Computed values

La8As4PS3 (R-3m, rhombohedral) | r²SCAN+rVV10 | real part ε1 of the complex permittivity for 633 nm light: 7.9 | imaginary relative permittivity (2nk) at 633 nm: 3.1
ZrRu5Al4 (P4/mmm, tetragonal) | DFT (r2SCAN) | real part ε1 of the complex permittivity for 633 nm light: 3.3 | imaginary relative permittivity (2nk) at 633 nm: 9.6
AlTi4N2S (P-6m2) | DFT (r2SCAN) | real part ε1 of the complex permittivity for 633 nm light: 1.3 | imaginary relative permittivity (2nk) at 633 nm: 20
Cu2Al (Cmcm, orthorhombic) | DFT (r2SCAN) | real part ε1 of the complex permittivity for 633 nm light: -7.9 | imaginary relative permittivity (2nk) at 633 nm: 8.0
Ba2Zn3Sn4Ge (P-4m2, tetragonal) | DFT (r2SCAN) | real part ε1 of the complex permittivity for 633 nm light: 1.6 | imaginary relative permittivity (2nk) at 633 nm: 23
Ti4WPd3 (P4/mmm, tetragonal) | DFT (r2SCAN) | real part ε1 of the complex permittivity for 633 nm light: -2.8 | imaginary relative permittivity (2nk) at 633 nm: 19
Ni3Rh2Ga8 (Cmmm, orthorhombic) | DFT (r2SCAN) | real part ε1 of the complex permittivity for 633 nm light: -6.8 | imaginary relative permittivity (2nk) at 633 nm: 10
Cs4AgAu3 (Pmm2) | DFT (r2SCAN) | real part ε1 of the complex permittivity for 633 nm light: 5.9 | imaginary relative permittivity (2nk) at 633 nm: 7.1
ScZr6Zn2 (C2/m, monoclinic) | DFT (r2SCAN) | real part ε1 of the complex permittivity for 633 nm light: -2.4 | imaginary relative permittivity (2nk) at 633 nm: 24
SrInGa (Imm2, orthorhombic) | DFT (r2SCAN) | real part ε1 of the complex permittivity for 633 nm light: 8.7 | imaginary relative permittivity (2nk) at 633 nm: 29
Sr2Ag4GeSb3 (P-4m2, tetragonal) | r²SCAN+rVV10 | real part ε1 of the complex permittivity for 633 nm light: 5.0 | imaginary relative permittivity (2nk) at 633 nm: 12
Sc5PtCu4 (P4/mmm) | DFT (r2SCAN) | real part ε1 of the complex permittivity for 633 nm light: -4.2 | imaginary relative permittivity (2nk) at 633 nm: 7.0